First-principles data

crystal; space group; case; theory; remark; result
MgYTl; -; film with its surfaces parallel to the (10-10) planes, around 13 Å in thickness; DFT-PBEsol; -; E_vac − EF 3.43 eV
AgGaGeSe4; I-4; carriers: holes; HSE06 with spin-orbit coupling where it matters, at 300 K; -; HSE06 hole DOS mass 1.25 m0
ZnSn(As1−xPx)2 (x = 0.104); I-42d; disordered solid solution; DFT-HSE06; -; "calculated electronic band gap Eg with SOC included 0.77 eV; calculated band gap bowing parameter 0.08 eV"
c-boron nitride; -; H_i–Be_B center; DFT-HSE06; -; "ε(2-/0) − Ev 4.99 eV; Ec − ε(2-/0) 0.80 eV"
LaCuIn(0001) surface; P-62m; top layer Cu2In3, then La3Cu; DFT-r2SCAN; -; E_vac − EF 4.31 eV
Co3Ni; Pm-3n; double counting: fixed, bands: pbesol, kelvin: 600; PBEsol+DMFT at 600 K with a fixed double counting, paramagnetic; -; "paramagnetic DMFT band gap 0.0 eV; effective mass enhancement from dynamical mean-field theory 2.54; DMFT Sommerfeld coefficient Cel/T per formula unit 98.3 mJ/(mol K²); largest long-lived local moment along one axis in paramagnetic DMFT 1.01 μ_B; largest single-axis instantaneous local moment from dynamical mean-field theory 1.67 μ_B"
SnGeAs2; Cm; -; PBEsol+D3(BJ); doubtful: it includes the strain energy of another functional's geometry; GeAs–SnAs mixing energy (C2/m endmembers as reference) 11.28 meV/atom
MgPdPtGa; F-43m; -; DFT-r2SCAN; -; "reflection dip wavelength λ_dip 430 nm; dip reflectance 30 %"
dichloroquinacridone (C20H10Cl2N2O2); P-1; -; r2SCAN+rVV10; -; "size of the N NMR quadrupolar coupling CQ 3.15 MHz; highest ν_NQR(N) 2.66 MHz; electric field gradient Vzz at Cl 35.1 ×10²¹ V/m²; Cl quadrupolar asymmetry parameter ηQ 0.09; size of the Cl NMR quadrupolar coupling CQ 69.4 MHz; highest ν_NQR(Cl) 34.7 MHz"
Ag2SnBi; P4/mmm; -; DFT-r2SCAN; -; "CIE L* 88; CIELAB red-green coordinate a* 0.00; b* 7; colour coordinate C* (CIELAB) 7"
Ti6SnBi2; P-62m; -; DFT-r2SCAN; -; B0 109 GPa
Rb3TiCl6; C2/c; -; r2SCAN+U+rVV10; -; electron effective mass 20.00 m0
orthorhombic Ta3N5 (110) on orthorhombic Bi2GeO5 (100); -; -; r2SCAN+rVV10; -; "work of separation (WoS) 1.78 J/m2; d_min (film–substrate) 2.03 Å; interface dipole -0.372 eV"
Rh4Ni; I4/mmm; neutral V_Rh (next to 4 Ni and 8 Rh), Rh-rich environment, 25 atoms per supercell; DFT-r2SCAN; -; formation enthalpy 1.73 eV
K2SnTe5; I4/mcm; -; DFT-HSE06; -; calculated band gap 1.03 eV
cubic Pt (111) on hexagonal K3Sb (0001); -; -; r2SCAN+rVV10; this method failed a lab check: work of separation; work of separation (WoS) 1.42 J/m2
Mg2HgMnTe4; P3m1; -; SCAN; not the ground state; magnetization M 0.62 μB/atom
Bi3O4Cl; C2/c; at T = 300 K; DFT-r2SCAN; -; "frequency at which the normalised accumulated lattice thermal conductivity reaches 50% 39 1/cm; frequency at which the normalised accumulated lattice thermal conductivity reaches 90% 271 1/cm"
LaCoCuAl5; Imm2; -; DFT-r2SCAN; -; "CIE L* 80; CIELAB red-green coordinate a* -2; b* -1; colour coordinate C* (CIELAB) 3"
NiCu3; P-6m2; -; DFT-r2SCAN; -; "unscreened plasma frequency 6.80 eV; r.m.s. Fermi speed 6.61 ×10⁵ m/s; ρλ 7.34 ×10⁻¹⁶ Ω m²; min. plasma freq. 6.25 eV; largest principal plasma frequency 7.06 eV; ρλ product along the best axis 6.52 ×10⁻¹⁶ Ω m²"
ordered BaLaIn0.5Ga1.5Al2; I4mm; -; DFT-r2SCAN; -; lowest q = 0 optical phonon frequency ν_opt (minus sign if imaginary) 64.37 1/cm
Mg2ZrIn3; P4/mmm; -; DFT-r2SCAN; -; atomic volume 22.3 A^3/atom
CaCu3Sn4O12; Im-3; -; DFT-r2SCAN; -; "Sn quadrupolar asymmetry parameter ηQ 0.00; electric field gradient Vzz at O -8.37 ×10²¹ V/m²; O quadrupolar asymmetry parameter ηQ 0.55; size of the O NMR quadrupolar coupling CQ 5.18 MHz; highest ν_NQR(O) 1.48 MHz"
InCrS2; Cm; -; r2SCAN + spin-orbit coupling; -; "MAE per unit volume 0.10 MJ/m³; MAE 0.054 meV per magnetic atom"
Ta16AgC8As7; P-6m2; -; DFT-r2SCAN; -; B0 229 GPa
Au7Ga; Fm-3m; -; DFT-r2SCAN; -; "partial DOS of Au 5d states at EF per eV and Au atom 0.11; partial DOS of Ga 4s states at EF per eV and Ga atom 0.15; partial DOS of Ga 4p states at EF per eV and Ga atom 0.49"
ordered Sn0.5Ge3.5C(100) surface; I-4m2; 5.6 Å thick film; DFT-PBEsol; doubtful: the cells may differ in a second way, such as a distortion that only some of them made, so their differences needn't come from the stated change; extent of the slab's atomic coordinates along the surface normal 4.782 Å
C15b HfNi5; -; -; DFT-r2SCAN; -; "orientation-averaged linear expansion coefficient α(300 K) 10.3 ppm/K; mean αL (300–1000 K) 10.9 ppm/K; αL (full QHA, 300 K) 10.9 ppm/K; thermodynamic Gruneisen parameter (300 K) 1.91; thermal pressure slope αV·KT at 300 K 6.2 MPa/K; relative volume increase due to zero-point motion 0.44 % of volume"
Sr2MnReO6 double perovskite(001) surface; -; top layer Sr2O2, then 2 O and, on the other side, top layer 2 O, then MnRe; DFT-r2SCAN; -; "mean surface energy γ 1.10 J/m2; mean tensile surface stress τ (in-plane average) 0.8 N/m"
YbCr2Si2; I4/mmm; -; DFT-r2SCAN; -; atomic volume 16.9 A^3/atom
LiAcPb2Se4; I4/mmm; -; SevenNet-l3i5 (machine-learned potential); -; formation energy -1.13 eV/atom
Y3SnAs4; Pm-3m; -; DFT (LDA); -; atomic volume 23.3 A^3/atom